DFT results

1. Pd$_3$TeO$_6$ (Ia-3): r2SCAN meta-GGA unit cell volume 990.4 Å³, number of formula units Z 8, volume per atom 12.38 Å³
2. TiWO5 (Amm2): MACE-MPA-0 (machine-learned potential) unit cell volume (14 atoms) 190.0 Å³, volume per atom 13.57 Å³
3. InGa3P3As (Pm): PET-OMat-S (machine-learned potential) unit cell volume (8 atoms) 183.4 Å³, volume per atom 22.93 Å³
4. γ-titanium monoaluminide: GGA-PBEsol unit cell volume 31.56 Å³, number of atoms in the cell 2
5. Ga$_3$BN$_2$P$_2$ (P-4m2): LAK unit cell volume (8 atoms) 110.7 Å³
6. 2H-silver gallate: PET-MAD-S 1.6 (machine-learned potential) unit cell volume (8 atoms) 95.82 Å³, volume per atom 11.98 Å³
7. TiP (titanium(III) phosphide) (I4$_1$md): GGA-PBEsol unit cell volume 120.5 Å³, number of formula units Z 4
8. TiVMoCo (F-43m): optB88-vdW unit cell volume (16 atoms) 217.8 Å³
9. ScTi$_6$Mo (P-6m2): GGA-PBE unit cell volume 141.6 Å³, number of atoms in the cell 8
10. Cu$_5$Al (F-43m): r2SCAN meta-GGA unit cell volume (Z = 4) 299.4 Å³, volume per atom 12.47 Å³
11. Fe$_5$Pt$_3$ (I-4m2): MACE-MPA-0 (machine-learned potential) unit cell volume (Z = 2) 218.0 Å³
12. LiAlO2 (Cm): r2SCAN meta-GGA unit cell volume 363.5 Å³, number of atoms in the cell 32
13. Mn2OTe (P-6m2): GGA-PBE unit cell volume (4 atoms) 66.08 Å³, volume per atom 16.52 Å³
14. AlZr$_2$Ti (P4/mmm): PET-MAD-S 1.6 (machine-learned potential) unit cell volume (4 atoms) 79.84 Å³
15. Sn$_3$VO$_5$ (Pmmn): r²SCAN+U+rVV10 unit cell volume (18 atoms) 266.2 Å³
16. Ta$_2$Cu (I4/mcm): GGA-PBEsol unit cell volume (12 atoms) 187.0 Å³, volume per atom 15.59 Å³
17. TiFe$_{24}$Zn$_7$ (Cm): r2SCAN meta-GGA unit cell volume 788.5 Å³, number of atoms in the cell 64, volume per atom 12.32 Å³
18. HfPdAgSi$_2$ (I-4m2): optB88-vdW unit cell volume 164.3 Å³, number of atoms in the cell 10
19. InGa2Al3P6 (P31m): PET-MAD-S 1.6 (machine-learned potential) unit cell volume 254.8 Å³, number of formula units Z 1
20. SrPtGaGe$_2$ (I-4m2): r2SCAN meta-GGA unit cell volume (10 atoms) 201.8 Å³
21. ZrTiSe$_2$H$_2$Br$_2$ (R3m): rev-vdW-DF2 unit cell volume (hexagonal axes) 429.6 Å³, number of formula units Z 3
22. MgSn$_3$PbSe$_5$ (Cm): optPBE-vdW unit cell volume (20 atoms) 552.1 Å³, volume per atom 27.61 Å³
23. BaInP (P4/nmm): GGA-PBEsol unit cell volume (6 atoms) 190.0 Å³
24. KIBr (Cm): GGA-PBEsol unit cell volume (24 atoms) 979.5 Å³, volume per atom 40.81 Å³